## CrTa2O5N (space group Pmn21)
r²SCAN+U results
Curie Weiss temperature: -16 K

## Rb3Mn2Br8 (space group R-3m, rhombohedral)
DFT-r2SCAN results
Curie Weiss temperature: 180 K

## SrAg2NiF6 (space group P21/c)
r²SCAN+U results
Curie Weiss temperature: -0.28 K

## Y2FeAlO6 (space group P21/c, monoclinic)
r²SCAN+U results
Curie Weiss temperature: -40 K